Calculated properties

Y2Ni4IrGe3 (P-4m2) by r2SCAN → unit cell volume (10 atoms) 157.6 Å³
ordered SrSn0.75Si0.25 (Pmm2) by PBEsol → unit cell volume (8 atoms) 256.0 Å³
Cs2VF2I4 (I4/mmm) by PBEsol → volume of the conventional unit cell (18 atoms) 690.8 Å³, volume per atom 38.38 Å³
BaCrO3 (P4/mbm) by r2SCAN+U → unit cell volume 121.1 Å³, number of atoms in the cell 10, volume per atom 12.11 Å³
Y2ScAlN4 (P2/m) by PBE → cell volume (8 atoms) 99.46 Å³
c-Zr3N4 by HSE06 → cell volume V (28 atoms) 305.8 Å³
rocksalt AgI by GFN1-xTB (tight binding) → cell volume 231.4 Å³, number of atoms in the cell 8
In3Al2N4Sb (Imm2) by HSE06 → volume of the unit cell (20 atoms) 352.7 Å³
Ga2AlAs3 (P3m1) by GFN1-xTB (tight binding) → conventional cell volume (6 atoms) 139.3 Å³
FeAl (R-3m) by r2SCAN → volume of the conventional unit cell (hexagonal axes) 1026 Å³, number of atoms in the cell 78
Sc2SbTe (P4/mmm) by PBEsol → unit cell volume (4 atoms) 97.56 Å³
Ta3Nb2C5 (Immm) by optB88-vdW → volume of the conventional unit cell 223.8 Å³, number of formula units Z 2, volume per atom 11.19 Å³